Simulation summary

Task: estimate the r2SCAN+rVV10 result for a Cd2 In3 Li3(01-12) slab in R3m.
Answer: surface formation energy 0.65 J/m²

Task: estimate the r2SCAN+rVV10 result for a N1 Sc3 Tl1(100) slab in Pm-3m.
Answer: surface formation energy 1.61 J/m²

Q: What does r2SCAN meta-GGA give for an α2-trititanium aluminide(0001) slab?
A: The surface formation energy is 2.18 J/m².

Task: estimate the r2SCAN meta-GGA result for a Fe4 P2 Ta1(201) slab in P42/mnm.
Answer: surface formation energy 1.66 J/m²

Q: What does HSE06 hybrid DFT give for a P3 Tc2(100) slab in C2/m (15.3 Å thin film) (remark: doubtful: it includes the strain energy of another functional's geometry)?
A: The surface formation energy is 1.51 J/m².

Q: What does r2SCAN+rVV10 give for a 2H-molybdenum diselenide(0001) slab?
A: The surface formation energy is 0.19 J/m².

Task: estimate the r2SCAN meta-GGA result for a L12 scandium trialuminide(110) slab in Pm-3m.
Answer: surface formation energy 1.56 J/m²

Task: estimate the r2SCAN meta-GGA result for the (10-11) surface of YSi2 in P6/mmm.
Answer: surface formation energy 0.61 J/m²

Q: What does r2SCAN meta-GGA give for a C1 Er2 Fe2 Si2(20-1) slab in C2/m (ErSi-terminated, with Fe beneath)?
A: The surface formation energy is 1.41 J/m².

Task: estimate the HISS result for an Au1 N1 Sr2(110) slab in P21/m (8.9 Å thin film) (remark: doubtful: it includes the strain energy of another functional's geometry).
Answer: surface formation energy 0.87 J/m²

Task: estimate the r2SCAN meta-GGA result for a Bi1 O6 Ru2(10-12) slab in P-31m.
Answer: surface formation energy 0.90 J/m²

Task: estimate the r2SCAN meta-GGA result for a Cu3 Si2 Sr1(10-10) slab in P63/mmc (3.5 Å thin film).
Answer: surface formation energy 1.19 J/m²

Q: What does r2SCAN meta-GGA give for a Cs2 Hf1 Li1 Na1 O4(001) slab in P-1?
A: The surface formation energy is 0.41 J/m².

Task: estimate the r2SCAN+rVV10 result for an α-bismuth(III) oxide(10-1) slab.
Answer: surface formation energy 0.59 J/m²

Task: estimate the r2SCAN+rVV10 result for a Ga1 Nd1 O4 Sr1(100) slab in I4mm.
Answer: surface formation energy 1.45 J/m²

Q: What does r2SCAN meta-GGA give for the (20-21) surface of Nb2GaC MAX phase in P63/mmc?
A: The surface formation energy is 2.16 J/m².

Q: What does r2SCAN meta-GGA give for a Cu18 P18 Sr17 Zn1(021) slab in C2?
A: The surface formation energy is 0.91 J/m².

Q: What does r2SCAN meta-GGA give for the (100) surface of Sr7PdGa16Te16Se16 in P2?
A: The surface formation energy is 0.34 J/m².

Q: What does r2SCAN meta-GGA give for a half-Heusler LiCdP(111) slab in F-43m (remark: may be polar)?
A: The surface formation energy is 0.64 J/m².

Task: estimate the r2SCAN+rVV10 result for a (10-14)-oriented surface of MoSeS (molybdenum sulfide selenide) in P3m1 (remark: may be polar).
Answer: surface formation energy 1.27 J/m²

Q: What does r2SCAN meta-GGA give for a Fe2 Si2 Y1(103) slab in I4/mmm?
A: The surface formation energy is 1.62 J/m².

Q: What does r2SCAN meta-GGA give for an Al2 C1 Pr1 Re2(001) slab in P4/mmm (alternative termination)?
A: The surface formation energy is 1.55 J/m².

Q: What does r2SCAN meta-GGA give for a Ca1 Mg5 P4(11-20) slab in P-3m1 (4.2 Å thin film)?
A: The surface formation energy is 0.89 J/m².

Q: What does DFT (PBEsol) give for a La2 Mg5 Y1(110) slab in I4/mmm (7.7 Å thin film)?
A: The surface formation energy is 0.91 J/m².

Task: estimate the r2SCAN+rVV10 result for a Cd1 Pb1 Te2(10-14) slab in R-3m.
Answer: surface formation energy 0.35 J/m²

Task: estimate the r2SCAN+rVV10 result for an O6 Se2 Si1(210) slab in P42/m (remark: perhaps lowered by a distortion).
Answer: surface formation energy 0.11 J/m²

Task: estimate the r2SCAN meta-GGA result for a Ni2 Pd3(13-1) slab in C2/c.
Answer: surface formation energy 1.72 J/m²

Task: estimate the r2SCAN meta-GGA result for a Ni2 Sn1 V1(100) slab in C2/m (terminated by half a plane of Sn, with Ni beneath).
Answer: surface formation energy 1.65 J/m²

Q: What does HSE06 hybrid DFT give for the (11-20) surface of SrMnTeO6 in P312 (7.6 Å film)?
A: The surface formation energy is 1.26 J/m².

Task: estimate the r2SCAN meta-GGA result for a (100)-oriented surface of banalsite (Na2BaAl4Si4O16) in Iba2 (terminated by O (out of AlO3), with Si, AlO2 (out of AlO3) and 2 O beneath).
Answer: surface formation energy 1.15 J/m²

Task: estimate the r2SCAN meta-GGA result for a monoclinic scandium oxyfluoride(100) slab.
Answer: surface formation energy 0.86 J/m²

Task: estimate the r2SCAN meta-GGA result for a Co2 Ge2 Y1(116) slab in I4/mmm.
Answer: surface formation energy 1.44 J/m²